Simulation summary

ordered Mg0.5Zn0.5O (space group R3m) | DFT-PBE | volume of the conventional unit cell (hexagonal axes) 147.3 Å³ | number of atoms in the cell 12 | volume per atom 12.28 Å³
Y2CuAl (space group P4/mmm) | rSCAN | volume of the unit cell (Z = 1) 88.72 Å³ | volume per atom 22.18 Å³